{"formula": "ZrInAuTe3", "sg": "P2_1/m", "xc": "r2SCAN+rVV10", "elastic constant C46 [GPa]": -0.5}
{"formula": "Fm-3m LiCl(100) on F-43m AlP(100)", "xc": "r2SCAN+rVV10 with HSE06 band edges", "barrier height for holes going from the film to the substrate [eV]": -3.12, "barrier height for electrons going from the substrate to the film [eV]": 2.51}
{"formula": "ScYb2SbO6", "sg": "P2_1/c", "xc": "r²SCAN", "ytterbium 5d occupation number per atom": 0.9, "ytterbium 5d band centre (filled states only, Fermi level at zero) [eV]": -6.56, "ytterbium 4f occupation number per atom": 13.8, "scandium 3d occupation number per atom": 1.3, "scandium 3d band centre (filled states only, Fermi level at zero) [eV]": -6.27}
{"formula": "B2 AlIr", "xc": "HSE12", "mean atomic volume [Å3/atom]": 13.2}
{"formula": "TiMgTeO6", "sg": "P-31c", "xc": "r²SCAN", "ε(0)": 16.2}
{"formula": "amorphous Fe61B24Zr15", "xc": "r²SCAN", "remark": "a learned potential made the glass", "density [g/cm^3]": 7.06}
{"formula": "Cu2HgSnSe4", "sg": "Pmn21", "xc": "r2SCAN+rVV10", "one-dimensional r.m.s. amplitude of vibration of copper atoms at 0 K [angstrom]": 0.055, "one-dimensional r.m.s. amplitude of vibration of mercury atoms at 0 K [angstrom]": 0.045, "one-dimensional r.m.s. amplitude of vibration of tin atoms at 0 K [angstrom]": 0.040, "one-dimensional r.m.s. amplitude of vibration of selenium atoms at 0 K [angstrom]": 0.044}
{"formula": "K2CaV2O7", "sg": "P-1", "xc": "r²SCAN", "modulus of rigidity [GPa]": 22.8, "elastic modulus (E) [GPa]": 55.9, "Poisson's ratio σ": 0.23, "density [g/cm^3]": 2.87, "bulk modulus −V(∂P/∂V) [GPa]": 31.5, "AU": 1.2}
{"formula": "Rh3PdSn2", "sg": "Pmc21", "xc": "r²SCAN", "ε2^inter(0.5 eV)": 75, "ε2^inter(0.75 eV)": 52, "ε2^inter(1 eV)": 44, "ε2^inter(1.25 eV)": 39, "ε2^inter(1.5 eV)": 31, "ε2^inter(2 eV)": 19}
{"formula": "Al2PSb", "sg": "Pmc2_1", "xc": "HSE", "computed band gap [eV]": 1.47}
{"formula": "Y2Sc3N5", "sg": "I4/mmm", "xc": "r²SCAN", "formation enthalpy [eV/atom]": -2.06}
{"formula": "Ta2SrS5O", "sg": "Cm", "case": "-1% strain applied along the [001] axis", "xc": "GGA-PBEsol", "remark": "without LO-TO splitting", "maximum zone-center phonon frequency (no LO-TO splitting) [cm⁻¹]": 554}